Computed values

BLYP gives NaSbTe2 (P3m1) a unit cell volume of 175.5 Å³ and a number of atoms in the cell of 4.
rev-vdW-DF2 gives aluminum monoselenide (P6_3/mmc) a unit cell volume of 97.02 Å³ and a number of formula units Z of 2.
r²SCAN gives CuNbSn (Pnma) a unit cell volume (Z = 4) of 205.1 Å³.
r²SCAN predicts that CsI6Tl2Y (R3) has a unit cell volume (hexagonal axes) of 1519 Å³, a number of atoms in the cell of 30 and a volume per atom of 50.63 Å³.
rVV10 gives MnSiO3 (P21/c) a unit cell volume of 474.8 Å³ and a number of formula units Z of 8.
r²SCAN+rVV10 gives AlInNa2S4 (I-4) a cell volume of 382.2 Å³ and a number of formula units Z of 2.
r²SCAN gives Rh3Se4 (P-1) a unit cell volume of 129.6 Å³, a number of formula units Z of 1 and a volume per atom of 18.51 Å³.
GGA-PBEsol predicts that GeLaSi4 (Cm) has a cell volume V (12 atoms) of 222.1 Å³.
r²SCAN gives SeSrTe (Cc) a volume of the unit cell (12 atoms) of 399.7 Å³ and a volume per atom of 33.31 Å³.
GGA-PBEsol predicts that CeIn6LaPt2 (Amm2) has a cell volume of 474.8 Å³ and a number of atoms in the cell of 20.
PET-OMat-S (machine-learned potential) gives Al7Cu2NiRu4 (C2/m) a volume of the conventional unit cell (28 atoms) of 369.8 Å³.
HSE predicts that HfTa6TeO20 (P-4m2) has a unit cell volume of 383.6 Å³ and a number of atoms in the cell of 28.
rVV10 gives Cl3GeH4N (R3) (remark: doubtful: it relaxed to a cell whose proportions differ from the given one's by over 8%) a volume of the unit cell (hexagonal axes, 27 atoms) of 465.5 Å³.
GGA-PBEsol gives CsLaLiO6Ru (F-43m) a volume of the conventional unit cell (40 atoms) of 609.6 Å³ and a volume per atom of 15.24 Å³.
r²SCAN predicts that CoFe2MnRh2 (P-3m1) has a cell volume of 78.48 Å³ and a number of formula units Z of 1.
SCAN gives sodium metaaluminate (P6_3/mmc) a unit-cell volume of 88.92 Å³ and a number of atoms in the cell of 8.
r²SCAN gives Ba2BiMgO6 (Fm-3m) a unit cell volume of 581.2 Å³ and a number of formula units Z of 4.
r²SCAN+rVV10 gives B4O5S (P2_1/m) a unit cell volume (Z = 2) of 243.2 Å³ and a volume per atom of 12.16 Å³.
r²SCAN gives AgSiTa3 (Cm) a volume of the unit cell of 2701 Å³, a number of formula units Z of 32 and a volume per atom of 16.88 Å³.
r²SCAN predicts that BaCd2Ge2La (P-3m1) has a unit cell volume of 169.0 Å³ and a number of atoms in the cell of 6.
r²SCAN+rVV10 gives Cl6GeRb2Sr (P2_1/c) a cell volume V of 604.8 Å³ and a number of atoms in the cell of 20.
r²SCAN+U gives Fe3O6Tc (R32) a unit-cell volume (hexagonal axes) of 630.6 Å³ and a number of atoms in the cell of 60.
vdW-DF-cx predicts that gadolinium hexaboride (Pm-3m) has a cell volume (Z = 1) of 69.16 Å³.
PET-OMAD-S+D3(BJ) (machine-learned potential) gives Al4N3F3 (C2) a volume of the conventional unit cell (Z = 2) of 191.1 Å³ and a volume per atom of 9.556 Å³.
LDA gives Ga3N4Sc (Cm) a unit cell volume of 193.0 Å³ and a number of formula units Z of 2.
PBE+D3(BJ) predicts that GaInSe2 (P-3m1) has a cell volume V of 215.4 Å³, a number of formula units Z of 2 and a volume per atom of 26.93 Å³.
GGA-PBEsol predicts that AlGaIn2S6 (Cm) has a unit cell volume (20 atoms) of 413.9 Å³.
PBE+D3 predicts that antimony(III) fluoride (Ama2) has a unit cell volume of 265.6 Å³ and a number of formula units Z of 4.
PET-OMat-S (machine-learned potential) predicts that Mn3GaN (Pm-3m) has a volume of the unit cell of 53.92 Å³ and a number of formula units Z of 1.
GGA-PBEsol gives FeIr2 (P-3m1) a volume of the unit cell (3 atoms) of 39.57 Å³ and a volume per atom of 13.19 Å³.
GGA-PBE predicts that B4Co3Hf (P6_3/m) has a cell volume V of 145.9 Å³ and a number of atoms in the cell of 16.
r²SCAN gives Al2Co (P4/mmm) a cell volume V (Z = 1) of 43.86 Å³.